1. X2-scandium oxyorthosilicate (space group C2/c, No. 15), ion: Cu, by: interstitial, directions: 1: HSE06 (on a learned potential's structures, which DFT didn't relax again where its forces were small, with any size correction from that potential's own relaxations, and in HSE06's lattice) (remark: here with no correction for the supercell's size) lowest barrier to long-range interstitial Cu migration with the HSE06 hybrid functional 0.43 eV
2. pyrochlore Mn2O7Y2, ion: Cu, by: interstitial, directions: 1: a search for hops corrected in HSE06 (with a learned potential, which alone relaxed some or all structures) lowest barrier to long-range interstitial Cu migration with the HSE06 hybrid functional 2.00 eV